First-principles data

We ran r2SCAN+rVV10 on ZnInSbTe (P3m1) and found that its net moment m per formula unit is 0.00 μ_B.

We ran r2SCAN meta-GGA on trigonal Ba9 Na2 Ni4 O18 (No. 150) and found that its magnetic moment is 0.00 μB per formula unit.

When FeSnF6 (R-3) is calculated with DFT (PBEsol) (remark: other calculations of this phase find no net moment), the total spin moment is 4.04 μB per formula unit.

When orthorhombic Cl1 O4 P1 U1 (No. 63) is calculated with r2SCAN+U (remark: the magnetic order is undecided), the magnetic moment is 2.00 μB per formula unit.

When monoclinic Cd4 Hg3 I2 Te6 (No. 8) is calculated with r2SCAN+rVV10, the magnetic moment per formula unit is 0.00 μB.

When monoclinic Ga1 O5 Sb1 Sr1 (No. 15) is calculated with r2SCAN meta-GGA, the net moment m per formula unit is 0.00 μ_B.

When rhombohedral Be12 C1 N6 O1 (No. 148) is calculated with r2SCAN meta-GGA, the net moment m per formula unit is 0.00 μ_B.

When Ba2CeMoS6 (P4/mmm) is calculated with DFT (PBEsol) (remark: another spin order may be lower), the net magnetic moment is 1.41 μB/formula unit.

When MgZnS2 (P-4m2) is calculated with HSE06 hybrid DFT, the total magnetization is 0.00 μB per formula unit.

We ran HSE06 hybrid DFT on cubic K2 O6 Sb1 Ta1 (No. 225) and found that its magnetic moment is 0.00 μB per formula unit.

When orthorhombic Ca2 Ge2 La1 Pt1 (No. 62) is calculated with r2SCAN meta-GGA, the total spin moment per formula unit is 0.00 μB.

We ran r2SCAN meta-GGA on cubic Mn1 P1 Ru2 (No. 225) and found that its magnetic moment is 4.0 μB/formula unit.

When rhombohedral Ag2 Bi1 S4 Y1 (No. 166) is calculated with DFT (PBE), the total magnetic moment is 0.00 μB/formula unit.

We ran DFT (PBEsol) on monoclinic In3 O6 Sn2 Ti1 (No. 15) (remark: another spin order may be lower) and found that its magnetic moment is 0.57 μB per formula unit.

We ran r2SCAN+rVV10 on tetragonal Ra1 Rb2 S4 Si1 (No. 121) and found that its total spin moment is 0.00 μB/formula unit.

We ran r2SCAN+rVV10 on hexagonal rubidium manganese bromide (No. 194) and found that its magnetic moment per formula unit is 0.00 μB.